DFT results

Task: estimate the MACE-MPA-0 (machine-learned potential) result for VAu$_5$ (space group P4/mmm) (remark: not the ground state).
Answer: unit cell volume (6 atoms) 103.9 Å³

Q: What does LDA give for TaAu$_2$ (space group I4/mmm)?
A: The unit cell volume is 99.50 Å³, the number of formula units Z is 2 and the volume per atom is 16.58 Å³.

Q: What does HSE06 give for MgLaAg$_2$ (space group R$\bar{3}$m)?
A: The cell volume (hexagonal axes, Z = 3) is 293.0 Å³.

Q: What does r²SCAN give for Zn$_3$CdGa$_2$N$_2$O$_4$ (space group P1)?
A: The volume of the unit cell is 148.8 Å³ and the number of formula units Z is 1.

Q: What does r²SCAN give for Sc$_2$AuZn (space group Fm$\bar{3}$m)?
A: The unit cell volume is 303.0 Å³ and the number of formula units Z is 4.

Q: What does r2SCAN+D3(BJ)-ATM give for RbCaCO$_3$F (space group P$\bar{6}$m2)?
A: The conventional cell volume (Z = 1) is 103.6 Å³ and the volume per atom is 14.81 Å³.

Q: What does PET-OMat-S (machine-learned potential) give for In3Ga2N4As (space group Imm2)?
A: The unit cell volume is 327.3 Å³ and the number of atoms in the cell is 20.

Task: estimate the r²SCAN result for Na2ZnGe (space group Cmcm).
Answer: volume of the conventional unit cell 366.9 Å³ and number of formula units Z 4

Q: What does r2SCAN+rVV10 give for MoS (space group Cm)?
A: The unit cell volume (152 atoms) is 2593 Å³.

Task: estimate the r2SCAN+U+rVV10 result for Cr$_3$O$_8$ (space group C2/m).
Answer: cell volume (22 atoms) 273.0 Å³ and volume per atom 12.41 Å³

Q: What does SevenNet-0 (machine-learned potential) give for ordered Hf$_{0.75}$Zr$_{0.25}$O$_2$ (space group Amm2)?
A: The volume of the conventional unit cell (24 atoms) is 273.2 Å³ and the volume per atom is 11.38 Å³.

Q: What does PBEsol give for Ca$_5$Pb$_3$ (space group P6$_3$/mcm)?
A: The conventional cell volume is 513.5 Å³ and the number of atoms in the cell is 16.

Task: estimate the PET-OMAD-S (machine-learned potential) result for Ba$_2$ScSbO$_6$ (space group Fm$\bar{3}$m).
Answer: cell volume (Z = 4) 551.6 Å³

Task: estimate the PBEsol result for PbSnNCl (space group R3m).
Answer: unit cell volume (hexagonal axes) 251.4 Å³ and number of formula units Z 3

Task: estimate the SevenNet-l3i5 (machine-learned potential) result for hexagonal tungsten carbide.
Answer: conventional cell volume 21.19 Å³ and number of atoms in the cell 2

Q: What does PBEsol give for PdCu (space group R-3m)?
A: The cell volume (hexagonal axes) is 78.70 Å³, the number of formula units Z is 3 and the volume per atom is 13.12 Å³.

Q: What does SevenNet-0 (machine-learned potential) give for Ti$_2$AlGaO$_6$ (space group R3)?
A: The volume of the unit cell (hexagonal axes) is 307.5 Å³ and the number of formula units Z is 3.

Q: What does PET-OMAD-S+D3(BJ) (machine-learned potential) give for YIn$_3$N$_4$ (space group R$\bar{3}$m)?
A: The cell volume (hexagonal axes) is 304.5 Å³ and the number of formula units Z is 3.

Task: estimate the SevenNet-l3i5 (machine-learned potential) result for PtCu$_2$Al (space group Cmmm).
Answer: volume of the conventional unit cell (Z = 2) 108.8 Å³

Q: What does r2SCAN+U give for nickel metaphosphate (space group P$\bar{3}$1m)?
A: The volume of the unit cell (Z = 1) is 76.59 Å³ and the volume per atom is 8.510 Å³.

Q: What does r²SCAN give for Ca$_3$Sc$_2$Hf$_5$N$_{10}$ (space group C2/m)?
A: The unit cell volume (40 atoms) is 492.4 Å³ and the volume per atom is 12.31 Å³.

Q: What does r2SCAN+rVV10 give for La4Ni6Pt2SiGe7 (space group I-42m)?
A: The unit cell volume is 690.2 Å³ and the number of formula units Z is 2.

Task: estimate the r²SCAN result for Ba$_2$Pd$_3$Bi$_3$ (space group Immm).
Answer: unit cell volume 921.7 Å³, number of formula units Z 4 and volume per atom 28.80 Å³

Task: estimate the PET-OMAD-S (machine-learned potential) result for YGaSn (space group P$\bar{6}$2m).
Answer: cell volume (9 atoms) 204.3 Å³

Task: estimate the r²SCAN result for zircon-type yttrium chromate(V).
Answer: volume of the unit cell 316.1 Å³, number of atoms in the cell 24 and volume per atom 13.17 Å³

Q: What does r2SCAN+U+rVV10 give for rokühnite (FeCl$_2$·2H$_2$O)?
A: The volume of the conventional unit cell (18 atoms) is 217.8 Å³ and the volume per atom is 12.10 Å³.

Q: What does LDA give for Au2Pb (space group Fd-3m)?
A: The unit cell volume (Z = 8) is 495.0 Å³.

Task: estimate the PBEsol result for Ta$_5$Rh (space group P4/mmm).
Answer: unit cell volume 101.6 Å³ and number of atoms in the cell 6

Q: What does r²SCAN give for Sc$_2$Cu$_3$Sb$_3$ (space group Imm2)?
A: The volume of the conventional unit cell is 342.1 Å³ and the number of formula units Z is 2.

Q: What does r2SCAN+rVV10 give for Ta10S21 (space group Pmma)?
A: The volume of the unit cell is 1220 Å³ and the number of formula units Z is 2.

Task: estimate the r2SCAN+rVV10 result for RaCuP (space group P63/mmc).
Answer: volume of the unit cell (6 atoms) 146.6 Å³

Q: What does HSE06+D3 give for B$_3$AsP$_2$ (space group Cc)?
A: The cell volume V (Z = 4) is 284.9 Å³.